| Compound | Space group | Functional | Remark | Net moment per formula unit [μB] |
|---|---|---|---|---|
| La6Co13Pb | I4/mcm | r2SCAN | - | 20.76 |
| Sc6CdGaC2 | Fm-3m | r2SCAN | - | 0.00 |
| UAl3 | Pm-3m | LAK | in its own antiferromagnetic order | 0.00 |
| VSi3 | Pm-3n | PBEsol | another spin order may be lower | 1.26 |
| LiCo2GaO4 | I-42m | TASK | not the ground state | 6.0 |
| YOI | P4/nmm | vdW-DF-cx | - | 0.00 |
| CdZnGe2As4 | I-4 | vdW-DF-cx | - | 0.00 |
| Ni2ZrS4 | Cmmm | r2SCAN | - | 0.00 |